- VCu2Bi [P-3]: r2SCAN+rVV10 total spin moment per formula unit 0.00 μB
- TaRhPtMn [I-4m2]: optB88-vdW net moment 0.00 μB/formula unit
- FeCo2Pt3 [Cm]: DFT-r2SCAN (remark: another spin order may be lower) net moment per formula unit 7.72 μB
- MnPdGa2 [P4/mmm]: PBEsol+SOC (remark: not the ground state) total spin moment 2.06 μB per formula unit
- Co3Ni [P4/mmm]: DFT-r2SCAN net moment 6.3 μB/formula unit
- Cs2MnAl(CN)6 [Fm-3m]: r2SCAN+rVV10 total magnetic moment 0.00 μB/formula unit
- Na2BeCl4 [Pna2_1]: DFT-r2SCAN magnetic moment per formula unit 0.00 μB
- Ag4TeSeS6 [Cm]: DFT-PBEsol net magnetic moment per formula unit 0.00 μB